Computed values

formula, space group, case, method, remark, result
Ag(111) [Fm-3m]/Li3P(10-10) [P63/mmc] stack, -, -, r2SCAN+rVV10 with HSE06 band edges, this method failed a lab check: a barrier's change between two metals on one substrate, electron barrier 0.131 eV; hole barrier 1.15 eV
tin sesquioxide, No. 14, -, HSE06, -, volume 15 Å³/atom
Zr4RhPd3, No. 6, -, r2SCAN, -, interband ε2 (0.5 eV) 70; interband ε2 (0.75 eV) 44; interband ε2 (1 eV) 32; interband ε2 (1.25 eV) 31; interband ε2 (1.5 eV) 26; interband ε2 (2 eV) 20
K2Hg2Te2Se, No. 12, -, r2SCAN+rVV10, -, distance to the next valence band 0.00 eV
SrEuBr2F2, No. 99, -, r2SCAN+rVV10, -, energy of formation -3.4 eV/atom
B5P2AsBi2, C2, -, r2SCAN, -, lowest optical phonon at the zone centre (negative if imaginary) 120.9 cm⁻¹; mean electronic relative permittivity 11.91; long-wavelength refractive index (mean over directions) 3.451
SmMoO4Br, P-1, -, r2SCAN, -, bulk over shear modulus 2.73; longitudinal sound speed 4.10 km/s; transverse sound speed 2.03 km/s; mean sound speed 2.28 km/s; Debye temperature 257 K; minimum lattice thermal conductivity 0.65 W/(m K)
K2MgNiF6, No. 123, -, r2SCAN+U, -, hole mass (in the ab plane) 12 m_e
amorphous Si12.4B11.4P9.7O66.4, -, -, r2SCAN+rVV10, a learned potential made the glass, harmonic heat capacity (100 K) 0.277 J/(g K); harmonic heat capacity (150 K) 0.426 J/(g K); harmonic heat capacity (200 K) 0.556 J/(g K); harmonic heat capacity (250 K) 0.667 J/(g K); harmonic heat capacity (300 K) 0.763 J/(g K); harmonic heat capacity (400 K) 0.914 J/(g K)
La2CoC4, Ibam, -, r2SCAN, -, site moments (Co) 0.83 μB
C10H8CoN6O4S2, P-1, -, r2SCAN+rVV10, -, elastic constant (C11) 32.5 GPa; elastic constant (C12) 17.7 GPa; elastic constant (C13) 14.7 GPa; elastic constant (C22) 32.2 GPa; elastic constant (C23) 13.1 GPa; elastic constant (C33) 42.0 GPa
Co4PtCu, No. 174, -, PBEsol, -, shear modulus (Hill average) 90.86 GPa; Young's modulus (Hill average) 241.0 GPa; elastic constant C11 367.6 GPa; elastic constant C12 201.4 GPa; elastic constant C13 134.6 GPa; elastic constant C33 404.2 GPa
LaPd8In2, No. 12, -, r2SCAN, -, mean interband ε2 from 800 to 2500 nm 40
Ga2Al3As4Bi, No. 160, -, PBEsol, doubtful: two programs disagree under PBEsol, lattice thermal conductivity along the c axis at 300 K 4.569 W/(m K)
CaSnSe2, No. 166, -, r2SCAN+rVV10, -, distance to the next valence band 1.55 eV
As5AlN3P3, No. 156, -, HSE06, -, calculated band gap 0.0 eV
Ca4IrGa12, Im-3m, (321) surface, r2SCAN, -, surface energy 0.8 J/m2
Ba(NH2)2, I41/amd, -, HSE06, -, calculated band gap 3.5 eV
TiCoCuNi, No. 216, -, r2SCAN, "doubtful: a missing or small moment may come from starting with too little spin, or none", density 8.036 g/cm³; mean distance to the nearest neighbour 2.486 Å; lattice constant a 5.742 Å; mean distance from the Ni site to its 8 nearest neighbours 2.486 Å
Ni3RuRh3, No. 176, -, r2SCAN, -, volume 12 Å³/atom
BaZnOSe, No. 63, -, r2SCAN, -, quadrupole coupling size (Zn) 4.27 MHz; highest NQR line (Zn) 1.14 MHz; field gradient Vzz (O) 7.10 ×10²¹ V/m²; field gradient's asymmetry (O) 0.04; quadrupole coupling size (O) 4.40 MHz; highest NQR line (O) 1.32 MHz
Rb3Pd2Br7, No. 139, -, r2SCAN+rVV10, -, volume 30 Å³/atom
ScAu3Zn2, P-3m1, -, r2SCAN, -, plasma frequency 5.39 eV; rms Fermi velocity 7.30 ×10⁵ m/s; resistivity times mean free path 13.1 ×10⁻¹⁶ Ω m²; lowest plasma frequency 4.33 eV; highest plasma frequency 5.84 eV; resistivity times mean free path along best axis 11.2 ×10⁻¹⁶ Ω m²
C18H18N4NiO6, No. 2, -, r2SCAN+rVV10, -, net moment 0.0 μB/atom